DFT results

crystal; symmetry; system; functional; remark; result
CsBa2F5; I4/mmm; -; HSE06+BSE; -; "lowest direct exciton binding energy 1.128 eV; energy of the first bright exciton 6.874 eV; refractive index at 589 nm including excitonic effects 1.582"
La2NiIn10; I4/mmm; -; r2SCAN; -; "La 5d partial density of states at the Fermi level per eV per La atom 0.31; La 4f partial density of states at the Fermi level per eV per La atom 0.14; Ni 3d partial density of states at the Fermi level per eV per Ni atom 0.36; In 5s partial density of states at the Fermi level per eV per In atom 0.060; In 5p partial density of states at the Fermi level per eV per In atom 0.14"
Ag₂ZnSnS₄; No. 121; -; r2SCAN's bands fitted to HSE06's (with spin-orbit coupling); -; SOC-included HSE06 gap of the input bands 1.33 eV
MgZn₂MnS₄; No. 121; -; r2SCAN; -; "Vzz at the S nucleus -3.89 ×10²¹ V/m²; asymmetry parameter η of the S EFG tensor 0.86; magnitude of the S quadrupole coupling constant 6.53 MHz; frequency of the uppermost S NQR line 3.65 MHz"
cristobalite-like GeSe₂; No. 122; bromine dopant on a selenium site, in the growth regime where the defect forms most readily; r2SCAN+rVV10 with HSE06 band edges; further charges may be stable; "E_form at the VBM (q = +1) 0.04 eV; E_form at the VBM (q = 0) 1.39 eV; E_form at the VBM (q = -1) 2.71 eV"
MgCrV(PO₄)₂F₂; No. 2; T/K = 300; r2SCAN+U; -; "median phonon MFP for thermal transport 16 nm; median group velocity of heat-carrying phonons 3.5 km s⁻¹; median lifetime of the phonons responsible for heat conduction 4.7 ps"
P21/c HfO2(10-1) on P-3m1 Pr2O2Se(01-11); -; -; r2SCAN+rVV10 with HSE06 band edges; 4f levels left out; "valence-band edge of HfO₂ above that of Pr₂O₂Se -1.31 eV; conduction-band edge of HfO₂ above that of Pr₂O₂Se 1.36 eV"
In2Sn2O7; Fd-3m; -; r2SCAN + SOC; The undoped crystal's own electrons and holes change the coefficient by 10 μV/K or more up to 10¹⁸ per cm³ at 900 K, and the second set's often at heavier doping and lower temperature too. Those values hang on the gap, and on giving electrons and holes the same relaxation time. r2SCAN usually makes a gap too narrow. HSE06 gives these bands a gap of 1.96 eV; "σ/τ (undoped, 600 K) 0.00024 ×10¹⁸ per Ω m s; σ/τ (undoped, 900 K) 0.015 ×10¹⁸ per Ω m s"